First-principles data

[r2SCAN+rVV10 shifted to the HSE06 gap] In₂AlCrTe₆ in C2/c, monoclinic: calculated onset above band gap = 0.23 eV, onset of direct absorption at 10 per μm = 1.39 eV, direct absorption at 589 nm = 26 per μm, efficiency of an ideal solar cell 0.5 μm thick by direct absorption = 17.3 %
[r²SCAN] La₂Pt₃Zn₂ in Cmcm, orthorhombic: states at the Fermi level = 0.54 per eV per atom
[r²SCAN] BaSr₂Mn₄Hg₂As₄ in I4/mmm, tetragonal: largest atomic moment = 3.87 μB, magnetisation = 0.00 T, size of the spin polarisation at Fermi level = 0.00 %, lead of parallel spins over the best other order = -370 meV per magnetic atom
[GGA-PBEsol] Sr₃AlO in Pm3̄m, cubic: volume = 26.7 Å³/atom